Calculated properties

When SiGe7O16 (No. 1) is calculated with PBEsol, the volume of the conventional unit cell is 311.4 Å³ and the number of formula units Z is 1.